DFT results

| formula | space group | functional | remark | energy barrier for dissociating gaseous H2S on the surface (r²SCAN) [eV] |
|---|---|---|---|---|
| TmPdGa5(112) | P4/mmm | DFT (r2SCAN) | on (112), with the saddle 0.28 eV below the gas | 0.00 |